Computed values

[DFT-r2SCAN] BiRhDy (P-62m): average net Bader charge per Dy atom = 1.57 e, average net Bader charge per Rh atom = -1.19 e, average net Bader charge per Bi atom = -0.38 e
[DFT-r2SCAN] In3Rh5 (Cmmm): average net Bader charge per Rh atom = -0.44 e, average net Bader charge per In atom = 0.73 e
[DFT-r2SCAN] PbIrCsH6 (P3m1): average net Bader charge per Cs atom = 0.82 e, average net Bader charge per Ir atom = 0.13 e, average net Bader charge per Pb atom = 0.98 e, average net Bader charge per H atom = -0.32 e
[DFT-r2SCAN] AgKB2Cl8 (R-3): average net Bader charge per K atom = 0.90 e, average net Bader charge per Ag atom = 0.67 e, average net Bader charge per B atom = 2.04 e, average net Bader charge per Cl atom = -0.71 e
[DFT-r2SCAN] In6CdK (P4/mmm): average net Bader charge per K atom = 0.78 e, average net Bader charge per Cd atom = -0.21 e, average net Bader charge per In atom = -0.09 e
[DFT-r2SCAN] AlCo2Nd2 (Immm): average net Bader charge per Nd atom = 1.21 e, average net Bader charge per Co atom = -1.30 e, average net Bader charge per Al atom = 0.20 e
[DFT-r2SCAN] AuCuS4 (P21/m): average net Bader charge per Cu atom = 0.57 e, average net Bader charge per Au atom = 0.40 e, average net Bader charge per S atom = -0.24 e
[r²SCAN+rVV10] UCdNa2Se4 (P2/m): average net Bader charge per Na atom = 0.86 e, average net Bader charge per Cd atom = 0.90 e, average net Bader charge per U atom = 2.00 e, average net Bader charge per Se atom = -1.15 e
[DFT-r2SCAN] InNb3Ta (C2/m): average net Bader charge per Ta atom = 0.01 e, average net Bader charge per Nb atom = 0.17 e, average net Bader charge per In atom = -0.53 e
[DFT-r2SCAN] CaRu2O6 (P-31m): average net Bader charge per Ca atom = 1.67 e, average net Bader charge per Ru atom = 2.13 e, average net Bader charge per O atom = -0.99 e
[DFT-r2SCAN] Al4Ni2Ca (Pnma): average net Bader charge per Ca atom = 1.25 e, average net Bader charge per Ni atom = -2.82 e, average net Bader charge per Al atom = 1.10 e
[r²SCAN+rVV10] K8HI4Br3 (R-3m): average net Bader charge per K atom = 0.83 e, average net Bader charge per H atom = -0.81 e, average net Bader charge per I atom = -0.82 e, average net Bader charge per Br atom = -0.84 e
[DFT-r2SCAN] Sn4IrLi (I4/mcm): average net Bader charge per Li atom = 0.86 e, average net Bader charge per Ir atom = -1.43 e, average net Bader charge per Sn atom = 0.14 e
[DFT-r2SCAN] AlNi4Y (F-43m): average net Bader charge per Y atom = 1.56 e, average net Bader charge per Ni atom = -0.59 e, average net Bader charge per Al atom = 0.82 e
[r²SCAN+rVV10] Rb2PbSeS2 (P-1): average net Bader charge per Rb atom = 0.82 e, average net Bader charge per Pb atom = 1.10 e, average net Bader charge per Se atom = -0.89 e, average net Bader charge per S atom = -0.93 e
[DFT-r2SCAN] Pt4YCa (F-43m): average net Bader charge per Ca atom = 1.39 e, average net Bader charge per Y atom = 1.80 e, average net Bader charge per Pt atom = -0.80 e
[DFT-r2SCAN] Zn2K4GeSi (Amm2): average net Bader charge per K atom = 0.73 e, average net Bader charge per Zn atom = -0.24 e, average net Bader charge per Ge atom = -1.27 e, average net Bader charge per Si atom = -1.17 e
[DFT-r2SCAN] RhWTaTi (P4mm): average net Bader charge per Ti atom = 1.32 e, average net Bader charge per Ta atom = 0.96 e, average net Bader charge per W atom = -0.95 e, average net Bader charge per Rh atom = -1.33 e
[r²SCAN+rVV10] ThPbRb2Se4 (P2/m): average net Bader charge per Rb atom = 0.79 e, average net Bader charge per Pb atom = 0.97 e, average net Bader charge per Th atom = 2.24 e, average net Bader charge per Se atom = -1.20 e
[DFT-r2SCAN] Ga8Au2Pt3 (Cmmm): average net Bader charge per Pt atom = -1.05 e, average net Bader charge per Au atom = -1.04 e, average net Bader charge per Ga atom = 0.65 e
[DFT-r2SCAN] TaCo (Pnma): average net Bader charge per Ta atom = 1.06 e, average net Bader charge per Co atom = -1.06 e
[DFT-r2SCAN] AlNi3Sc3 (Cmcm): average net Bader charge per Sc atom = 1.47 e, average net Bader charge per Ni atom = -1.78 e, average net Bader charge per Al atom = 0.91 e
[DFT-r2SCAN] Nb8Au (I4/mmm): average net Bader charge per Nb atom = 0.19 e, average net Bader charge per Au atom = -1.53 e
[DFT-r2SCAN] Sr2Ni4GaGe3 (P-4m2): average net Bader charge per Sr atom = 1.36 e, average net Bader charge per Ni atom = -0.41 e, average net Bader charge per Ga atom = 0.06 e, average net Bader charge per Ge atom = -0.38 e
[DFT-r2SCAN] Al3Cr4Mo2C3 (C2/c): average net Bader charge per Mo atom = 0.46 e, average net Bader charge per Cr atom = 0.55 e, average net Bader charge per Al atom = 0.46 e, average net Bader charge per C atom = -1.50 e
[r²SCAN+rVV10] Na5Br4Cl (Immm): average net Bader charge per Na atom = 0.87 e, average net Bader charge per Br atom = -0.87 e, average net Bader charge per Cl atom = -0.89 e
[r²SCAN+rVV10] Ti3Te4Se2 (P3m1): average net Bader charge per Ti atom = 1.55 e, average net Bader charge per Te atom = -0.70 e, average net Bader charge per Se atom = -0.93 e
[DFT-r2SCAN] Al2CaGe2 (P63/mmc): average net Bader charge per Ca atom = 1.41 e, average net Bader charge per Al atom = 1.78 e, average net Bader charge per Ge atom = -2.49 e
[DFT-r2SCAN] Au4Pd3Cr (Immm): average net Bader charge per Cr atom = 1.04 e, average net Bader charge per Pd atom = -0.14 e, average net Bader charge per Au atom = -0.16 e
[DFT-r2SCAN] Co9HfLa2 (R-3m): average net Bader charge per La atom = 1.07 e, average net Bader charge per Hf atom = 1.66 e, average net Bader charge per Co atom = -0.42 e
[DFT-r2SCAN] NiMg2Na2H6 (Pnma): average net Bader charge per Na atom = 0.84 e, average net Bader charge per Mg atom = 1.64 e, average net Bader charge per Ni atom = -0.57 e, average net Bader charge per H atom = -0.73 e
[r²SCAN+rVV10] BeSrI4 (P21/m): average net Bader charge per Sr atom = 1.56 e, average net Bader charge per Be atom = 1.62 e, average net Bader charge per I atom = -0.79 e